DFT results

r²SCAN+rVV10 gives Tl2O2BrCl in Pmm2 a ΔE$_{hull}$ of 1 meV/atom, an E$_{coh}$ of 3.01 eV/atom, a D$_{calc}$ of 7.03 g/cm³ and a formation energy per atom including spin-orbit coupling of -0.778 eV/atom.
r²SCAN+rVV10 predicts that Ba2Ni2Cu in R-3m has a ΔE$_{hull}$ of 3 meV/atom, an E$_{coh}$ of 3.68 eV/atom and a D$_{calc}$ of 5.46 g/cm³.
r²SCAN gives tetragonal AgCuAl$_2$S$_4$ in I-42m a ΔE$_{hull}$ of 39 meV/atom, an E$_{coh}$ of 4.12 eV/atom and a D$_{calc}$ of 3.73 g/cm³.
r²SCAN+U predicts that orthorhombic NiSeO$_3$ in Pnma has a ΔE$_{hull}$ of 17 meV/atom and a D$_{calc}$ of 5.59 g/cm³.
r²SCAN+rVV10 gives monoclinic C$_2$H$_7$BF$_4$N$_4$O in P2$_1$/c a ΔE$_{hull}$ of 19 meV/atom, an E$_{coh}$ of 4.55 eV/atom and a D$_{calc}$ of 1.92 g/cm³.
r²SCAN+rVV10 gives monoclinic FrGa$_3$I$_8$ in C2/m a ΔE$_{hull}$ of 52 meV/atom, a D$_{calc}$ of 4.39 g/cm³ and a formation energy per atom including spin-orbit coupling of -0.693 eV/atom.
r²SCAN+U gives orthorhombic CoFeCrO$_4$ in Imma a ΔE$_{hull}$ of 15 meV/atom and a D$_{calc}$ of 5.26 g/cm³.
r²SCAN predicts that tetragonal Ag$_4$ZrS$_4$ in I-42m has a ΔE$_{hull}$ of 51 meV/atom, an E$_{coh}$ of 3.85 eV/atom and a D$_{calc}$ of 5.18 g/cm³.